First-principles data

Formula & Space group & Functional & Binding energy of the exciton by the Wannier-Mott model [eV] & Radius of the exciton by the Wannier-Mott model [Å] \\
\hline
lead chromate & I4₁/amd & the Wannier-Mott model (on r2SCAN's masses and permittivity) & 0.222 & 6.7 \\